First-principles data

Ta2TiC3 (space group I4/mmm, No. 139)
functional: GGA-PBEsol
cell volume V: 128.0 Å³
number of formula units Z: 2
volume per atom: 10.67 Å³

YHfRu2 (space group P4/mmm, No. 123)
functional: r²SCAN
cell volume V (4 atoms): 72.08 Å³
volume per atom: 18.02 Å³

BaSrTiSnO6 (space group F-43m, No. 216)
functional: rigid-ion Morse (force field)
cell volume V: 523.2 Å³
number of atoms in the cell: 40

Be2Hg4TeSe5 (space group Cm, No. 8)
functional: PET-OMAD-S+D3(BJ) (machine-learned potential)
cell volume V: 576.3 Å³
number of formula units Z: 2
volume per atom: 24.01 Å³

LuAuAl (space group Pnma, No. 62)
functional: r²SCAN
cell volume V (12 atoms): 236.6 Å³
volume per atom: 19.72 Å³

CdAlSiN3 (space group P21, No. 4)
functional: HSE
cell volume V (Z = 2): 135.5 Å³

SrAl2Si2 (space group P-3m1, No. 164)
functional: r²SCAN
cell volume V (Z = 1): 112.8 Å³

β-TaRu
functional: revPBE
cell volume V (Z = 1): 32.36 Å³